{"formula": "Na2PbI4", "sg": "Cmmm", "case": "Te dopant on an I site, at (x, y, z) = (0.24, 0, 0), Wyckoff 4g", "xc": "DD-RSH-CAM", "charge-state transition level (2+/1+) referenced to the VBM [eV]": 0.15, "charge-state transition level (2+/1+) under the CBM [eV]": 4.24, "charge-state transition level (1+/0) referenced to the VBM [eV]": 0.85, "charge-state transition level (1+/0) under the CBM [eV]": 3.55, "charge-state transition level (0/1−) referenced to the VBM [eV]": 1.43, "charge-state transition level (0/1−) under the CBM [eV]": 2.96}
{"formula": "4H-SiC(000-1) with a ScSi overlayer", "xc": "r2SCAN with HSE06 band edges", "remark": "this method failed its lab check", "φBn [eV]": 1.83, "φBp [eV]": 1.31}
{"formula": "ordered Sn0.5Ge3.5C", "sg": "I-4m2", "case": "(100) facet, 5.6-Å-thick slab", "xc": "PBEsol", "remark": "doubtful: the cells may differ in a second way, such as a distortion that only some of them made, so their differences needn't come from the stated change", "E_vac − EF [eV]": 4.71}
{"formula": "VBS3", "sg": "R-3", "xc": "r2SCAN+rVV10", "E_form [eV/atom]": -0.81}
{"formula": "Cd2Si2AsP3", "sg": "C2", "case": "(100) facet, outermost layer a half layer of P, subsurface CdSi, from the bulk band edges", "xc": "HSE06", "surface ionization energy [eV]": 5.99}
{"formula": "Zr2PdGa2", "sg": "P4/mbm", "xc": "r2SCAN", "mean atomic volume [Å³ per atom]": 18.0}
{"formula": "LuHfNO2", "sg": "I212121", "xc": "WC", "remark": "doubtful: it includes the strain energy of another functional's geometry", "E_form [eV/atom]": -3.01}
{"formula": "Ba2Pd4SnSb3", "sg": "P-4m2", "xc": "r2SCAN", "Ba 5p orbital occupancy per atom": 6.0, "occupied Ba 5p band center relative to the Fermi level [eV]": -13.42, "Pd 4d orbital occupancy per atom": 9.4, "occupied Pd 4d band center relative to the Fermi level [eV]": -3.11, "Sn 5s orbital occupancy per atom": 1.6, "occupied Sn 5s band center relative to the Fermi level [eV]": -7.13}